Computed values

Zr₆WGa₂ (P6̄2m, #189)
functional: DFT (r2SCAN)
unit cell volume (Z = 1): 188.0 Å³